Calculated properties

PtS (platinum sulfide) (space group P42/mmc, #131) by DFT-LDA -> volume of the unit cell (Z = 2) 71.62 Å³, volume per atom 17.91 Å³